Computed values

DFT (r2SCAN) run on Ba3FeNb2O9 in P-3m1 (remark: other calculations of this phase find no net moment) finished: total magnetic moment = 4.00 μB/formula unit
DFT (r2SCAN) run on Au2C3S3 in C2/m, no. 12 finished: net magnetic moment = 0.00 μB/formula unit
DFT (r2SCAN) run on Ir3Rh3V2 in R-3m, no. 166 finished: total spin moment per formula unit = 0.00 μB
optB86b-vdW run on YGeTe4 in P4/nmm, no. 129 finished: total spin moment per formula unit = 0.00 μB
DFT (r2SCAN) run on NiHf2 in I4/mcm, no. 140 finished: total spin moment = 0.00 μB per formula unit
DFT (r2SCAN) run on Hf4Bi4Ba3K4RbO24 in P-43m, no. 215 finished: total magnetic moment per formula unit = 0.00 Bohr magnetons
DFT (r2SCAN) run on In5SbAs4 in Imm2 finished: magnetic moment = 0.00 μB/formula unit
r2SCAN+U run on NiFe3V2P6O24 in P1, no. 1 finished: total magnetic moment per formula unit = 0.00 Bohr magnetons
PBE+U run on CrLuBa3O6 in R-3c, no. 167 finished: total spin moment = 0.00 μB per formula unit
DFT (r2SCAN) run on Co3FeMn in P2/m, no. 10 finished: total magnetic moment per formula unit = 11.73 μB
DFT (r2SCAN) run on La2Ru3Al in P63/mmc finished: magnetic moment = 2.00 μB per formula unit
DFT (PBEsol) run on Al5CdCu3Mn3 in P4mm, no. 99 (remark: another spin order may be lower) finished: total magnetic moment = 6.62 μB/formula unit
r2SCAN+rVV10 run on La2TeI2 in R-3m, no. 166 finished: magnetic moment = 0.00 μB/formula unit
DFT (LDA) run on HfReTe4 in P3m1, no. 156 (remark: another spin order may be lower) finished: magnetic moment = 0.75 μB per formula unit
DFT (r2SCAN) run on VTiCa2O6 in P-1, no. 2 finished: net magnetic moment = 0.00 μB per formula unit
hybrid DFT (HSE06) run on Fe2Pt5Ni in I4/mmm, no. 139 (remark: another spin order may be lower) finished: total spin moment = 11.02 μB/formula unit
hybrid DFT (HSE06) run on VFeLi2O4 in Imm2, no. 44 finished: magnetic moment = 0.00 μB/formula unit
rev-vdW-DF2 run on BiSb in R3m finished: total magnetic moment per formula unit = 0.00 μB
DFT (PBE) run on SnCrCa2O6 in P2_1/c, no. 14 finished: net moment per formula unit = 2.0 μB
DFT (r2SCAN) run on BeLiGe in P-6m2, no. 187 finished: net moment = 0.00 μB/formula unit
r2SCAN+U+rVV10 run on Co5Te4O12Cl2 in C2/c, no. 15 finished: magnetic moment = 0.00 μB/formula unit
r2SCAN+rVV10 run on ScMg2S3 in P-3m1, no. 164 finished: magnetic moment per formula unit = 0.00 μB
r2SCAN+U+rVV10 run on Mo2Nb2Ni6O17 in R32, no. 155 (remark: the magnetic order is undecided) finished: total magnetic moment = 4.00 μB per formula unit
r2SCAN+rVV10 run on AlF3 in P6/mmm finished: total magnetic moment per formula unit = 0.00 Bohr magnetons